First-principles data

Within r²SCAN, YAl7N8 (Cm) is found to have an yttrium phonon band centre of 222 cm⁻¹, an aluminum phonon band centre of 414 cm⁻¹ and a nitrogen phonon band centre of 589 cm⁻¹.